First-principles data

r2SCAN meta-GGA gives a neutral Zr vacancy in Zr3NO (R-3) (30-atom cell, from the pure elements) a defect formation enthalpy ΔH_f of 3.23 eV. r2SCAN meta-GGA predicts that a neutral O vacancy in K2HfO3 (P63/mcm) (O-rich) has a defect formation enthalpy ΔH_f of 6.96 eV. r2SCAN meta-GGA predicts that a neutral vacancy on the Zn sublattice (v_Zn) in Co5VZn2 (I4/mmm) (32-atom cell, chemical potentials of the pure elements) (remark: doubtful) has a defect formation enthalpy ΔH_f of -1.38 eV. rVV10 gives a neutral S vacancy (site 4 of 7) in W3VS7Te (P3m1) (36-atom cell, from the pure elements) a defect formation enthalpy ΔH_f of 3.37 eV. HSE06 hybrid DFT gives a neutral vacancy on the Ni sublattice (V_Ni) (site 3 of 3) in Bi8Ni3Y4 (P-4m2) (30-atom cell, chemical potentials of the pure elements) (remark: doubtful: it includes the strain energy of another functional's geometry) a defect formation enthalpy ΔH_f of 0.74 eV. r2SCAN meta-GGA gives a neutral Ti-on-Mo antisite (site 2 of 2) in TiMo3Te8 (Cm) (24-atom cell, from the pure elements) (remark: doubtful: it includes the strain energy of another functional's geometry) a defect formation enthalpy ΔH_f of -1.13 eV. r2SCAN meta-GGA gives a neutral vacancy on the Fe sublattice (V_Fe) in Al3FeMn2 (P4/mmm) (Fe-rich conditions) a defect formation enthalpy ΔH_f of 0.91 eV. r2SCAN meta-GGA gives a neutral vacancy on the La sublattice (V_La) (site 1 of 5) in AlLa14Y (P4/mmm) (32-atom cell, chemical potentials of the pure elements) a defect formation enthalpy ΔH_f of 1.24 eV. DFT (PBEsol) gives a neutral N-on-C antisite defect (N_C) (site 3 of 3) in C5NNb6 (P-31m) (36-atom cell, chemical potentials of the pure elements) a defect formation enthalpy ΔH_f of -1.76 eV. HSE06 hybrid DFT gives a neutral Zn-on-Ti antisite (site 2 of 2) in Ti4ZnInO2 (P-6m2) (32-atom cell, from the pure elements) (remark: doubtful: it includes the strain energy of another functional's geometry) a defect formation enthalpy ΔH_f of 0.97 eV. DFT (PBEsol) gives a neutral Cu-on-Te antisite defect (Cu_Te) in CaCuLaSe2Te (Cmcm) (36-atom cell, chemical potentials of the pure elements) a defect formation enthalpy ΔH_f of 3.73 eV. r2SCAN meta-GGA predicts that a neutral vacancy on the Rb sublattice (V_Rb) in Br4I2NbRb2 (I4/mmm) (36-atom cell, chemical potentials of the pure elements) (remark: doubtful: a missing or small moment may come from starting with too little spin, or none) has a defect formation enthalpy ΔH_f of 2.91 eV. r2SCAN+D3(BJ) predicts that a neutral In interstitial in SrMg6In6 (C2/m) (26-atom cell, from the pure elements) (remark: doubtful) has a defect formation enthalpy ΔH_f of 0.89 eV. vdW-DF-C09 predicts that a neutral Fe vacancy in LiFePO4 (Cmcm) (28-atom cell, from the pure elements) (remark: doubtful: it includes the strain energy of another functional's geometry) has a defect formation enthalpy ΔH_f of 0.89 eV. DFT (PBEsol) gives the neutral N interstitial (N_i) in Ag3Al6Ga2 (R-3m) (44-atom cell, chemical potentials of the pure elements) a defect formation enthalpy ΔH_f of -1.35 eV. r2SCAN meta-GGA gives a neutral vacancy on the O sublattice (V_O) in MgO4S (Cmcm) (8f site at (0, 0.25, 0.06), O-rich conditions) a defect formation enthalpy ΔH_f of 2.96 eV. r2SCAN+SOC gives a neutral vacancy on the Cu sublattice (V_Cu) in Ba2CuGeSi2 (Fmmm) (24-atom cell, chemical potentials of the pure elements) (remark: doubtful: it includes the strain energy of another functional's geometry) a defect formation enthalpy ΔH_f of 1.05 eV. HSE06 hybrid DFT predicts that a neutral vacancy on the O sublattice (V_O) (site 3 of 4) in CdO7Zn6 (C2) (28-atom cell, chemical potentials of the pure elements) (remark: doubtful: it includes the strain energy of another functional's geometry) has a defect formation enthalpy ΔH_f of 4.01 eV. PET-OMAD-S (machine-learned potential) gives a neutral Pb vacancy in Zr5Pb3P (P63/mcm) (36-atom cell, from the pure elements) a defect formation enthalpy ΔH_f of 2.64 eV. MACE-MPA-0 (machine-learned potential) gives a neutral In-on-Na antisite defect (In_Na) (site 1 of 2) in I6InNa2Y (R3) (30-atom cell, chemical potentials of the pure elements) a defect formation enthalpy ΔH_f of 1.72 eV. DFT (PBEsol) gives a neutral Sc-on-Ga antisite defect (Sc_Ga) in Ga2Sc5Sn (Fmmm) (32-atom cell, chemical potentials of the pure elements) a defect formation enthalpy ΔH_f of 2.70 eV. r2SCAN meta-GGA predicts that a neutral Rh-on-Al antisite defect (Rh_Al) in Al2CoRh (Fm-3m) (32-atom cell, chemical potentials of the pure elements) has a defect formation enthalpy ΔH_f of 2.77 eV. r2SCAN+U gives a neutral vacancy on the Ca sublattice (v_Ca) in orthorhombic CaO3V (Ca-rich conditions) a defect formation enthalpy ΔH_f of 6.12 eV. DFT (PBEsol) gives a neutral Zn-on-Pd antisite defect (Zn_Pd) in Ge2PdSrZn (I-4m2) (25-atom cell, chemical potentials of the pure elements) (remark: doubtful) a defect formation enthalpy ΔH_f of 0.82 eV.